DFT results

formula, space group, functional, remark, result
TiCrC2, P4/mmm, DFT-PBEsol, doubtful, unit cell volume 35.89 Å³; number of atoms in the cell 4; volume per atom 8.973 Å³
Ta3Cr3C4, P3m1, DFT-PBE, -, unit cell volume (Z = 2) 225.5 Å³
monoclinic Cu2CdGeS3Te, Cm, PET-OMat-S (machine-learned potential), -, unit cell volume 357.1 Å³; number of formula units Z 2
hexagonal KBeSb, P-6m2, hybrid DFT (HSE06), -, unit cell volume 83.41 Å³; number of formula units Z 1